Task: estimate the r2SCAN result for La2RhPd (space group P2_1/m).
Answer: DOS at the Fermi level 0.60 per eV per atom

Task: estimate the r²SCAN+rVV10 result for TlPa2Cl8 (space group P-1).
Answer: DOS at the Fermi level 0.35 per eV per atom

Q: What does r2SCAN give for Zr2FeCo (space group P4/mmm)?
A: The DOS at the Fermi level is 0.50 per eV per atom.

Task: estimate the r2SCAN result for Y3Rh2Ir (space group P-3m1).
Answer: DOS at the Fermi level 0.42 per eV per atom